{"compound": "ScAlCO", "space_group": "R-3m", "method": "r²SCAN", "remark": "without LO-TO splitting", "maximum zone-center phonon frequency (no LO-TO splitting) [1/cm]": 759}
{"compound": "SiI2 (silicon diiodide)", "space_group": "P-3m1", "method": "r2SCAN+D4, averaged at 300 K", "⟨m_h*⟩ [m_0]": 1.00}
{"compound": "FeCrF6", "space_group": "R-3", "method": "r2SCAN+U", "ΔH_f [eV atom⁻¹]": -2.84}
{"compound": "GdAu3", "space_group": "Pm-3m", "method": "r²SCAN", "volume per atom [A^3/atom]": 20.7}
{"compound": "pyrochlore silver metaantimonate", "method": "r2SCAN+rVV10", "ΔH_f [eV atom⁻¹]": -1.20}
{"compound": "MoO3·H2O", "space_group": "P-1", "method": "r2SCAN+rVV10", "volume per atom [A^3/atom]": 10.8}
{"compound": "quartz (silicon(IV) oxide)", "space_group": "P3121", "system": "biaxially strained by +2% in the (0001) plane", "experiment": "unstrained SiO2 (low quartz, P3121): thermal conductivity = 6.5 W/(m K) (single crystal, in the basal plane, 298 K); unstrained SiO2 (quartz, P3121): thermal conductivity = 8.8 W/(m K) (soil mineral component), thermal conductivity = 11.1 W/(m K) (single crystal, along c, 311 K, natural mineral)", "method": "PET-OMat-S (machine-learned potential)", "average κ_L at room temperature [W/(m·K)]": 3.748, "basal-plane (⊥ c) lattice thermal conductivity at room temperature [W/(m·K)]": 3.343, "c-axis lattice thermal conductivity at room temperature [W/(m·K)]": 4.558, "isotopically pure lattice thermal conductivity κ_pure at room temperature, averaged over x, y and z [W/(m·K)]": 3.756}
{"compound": "beta-selenium(I) bromide", "method": "r2SCAN+D4", "density [g/cm3]": 4.05, "signed distance to the hull of all other phases (positive above) [meV per atom]": 5}
{"compound": "Li5BaCu3", "space_group": "P6/mmm", "method": "r²SCAN", "density [g/cm3]": 2.90, "signed distance to the hull of all other phases (positive above) [meV per atom]": 103, "atomisation energy per atom [eV atom⁻¹]": 2.32, "electronic DOS g(E_F) [per eV per atom]": 0.39}
{"compound": "OsRhAl2", "space_group": "I4/mmm", "method": "r²SCAN", "density [g/cm3]": 10.82, "signed distance to the hull of all other phases (positive above) [meV per atom]": 5, "atomisation energy per atom [eV atom⁻¹]": 6.02, "electronic DOS g(E_F) [per eV per atom]": 0.30}
{"compound": "In4SiP", "space_group": "P-3m1", "method": "PBEsol", "calculated band gap [eV]": 0.00}
{"compound": "BaPb2V2O8", "space_group": "R-3m", "method": "r²SCAN", "magnetic moment [Bohr magnetons per atom]": 0.00}